Computed values

crystal & space group & method & r2SCAN-calculated heat capacity Cp at room temperature [J/(mol K)] \\
\hline
Ba3In2O6 & I4/mmm & r2SCAN, quasi-harmonic to first order, at constant pressure, with the electrons' part, if any & 245 \\
Fe3Ni2 & I4/mmm & r2SCAN, quasi-harmonic to first order, at constant pressure, with the electrons' part, if any & 119.5 \\
MnPd4 & I4/m & r2SCAN, quasi-harmonic to first order, at constant pressure, with the electrons' part, if any & 125.5 \\
B4Ir6La & P6/mmm & r2SCAN, quasi-harmonic to first order, at constant pressure, with the electrons' part, if any & 231 \\
Fe5Pd7 & P4/mmm & r2SCAN, quasi-harmonic to first order, at constant pressure, with the electrons' part, if any & 299 \\
N4WY2 & Pnma & r2SCAN, quasi-harmonic to first order, at constant pressure, with the electrons' part, if any & 132.3 \\
Al2InSc2 & Cmmm & r2SCAN, quasi-harmonic to first order, at constant pressure, with the electrons' part, if any & 118.0 \\
Y3Pd2Zn9 & Immm & r2SCAN, quasi-harmonic to first order, at constant pressure, with the electrons' part, if any & 350 \\